Computed values

Formula; Symmetry; Method; Result
In₄IrY₅; P4/mmm, No. 123; r2SCAN meta-GGA; "Bader partial charge averaged over Y sites 1.46 e; Bader partial charge averaged over Ir sites -2.07 e; Bader partial charge averaged over In sites -1.30 e"
PdScY₂; P4/mmm, No. 123; r2SCAN meta-GGA; "Bader partial charge averaged over Y sites 1.14 e; Bader partial charge averaged over Pd sites -2.04 e"